DFT results

intermetallic Ti5Pd5Pt2 in C2/m, no. 12; r2SCAN; density of states at the Fermi level with spin-orbit coupling 0.76 per eV per atom
ordered PbS0.4Se0.4Te0.2 in C2/m, no. 12; r2SCAN (remark: doubtful); hole eff. mass (directional harmonic avg.) 0.149 m₀
lanthanum platinum indium antimonide La2Pt4InSb3 in P-4m2, no. 115; HSE06; calculated electronic band gap Eg with SOC included 0.00 eV
RbBr(100) (Fm-3m)/BaTe(100) (Fm-3m) interface, lattice match 2; r2SCAN+rVV10 with HSE06 band edges; VBM of RbBr relative to BaTe -2.32 eV; CBM of RbBr relative to BaTe 0.994 eV